compound	space group	theory	theoretical band gap [eV]
AuCu	Pmma	HSE06 hybrid DFT	0.00